Computed values

cubic In1 Pd3 (No. 221), In-site Sn (Sn_In), site fraction 1/8
functional: HSE
near-Fermi-level density of states (DOS, window half-width ≈ 0.4 eV): 0.511 states/eV per atom

monoclinic Bi1 Ca3 Ga6 Sb2 (No. 12)
functional: HISS
near-Fermi-level density of states (DOS, window half-width ≈ 0.4 eV): 0.312 states/eV per atom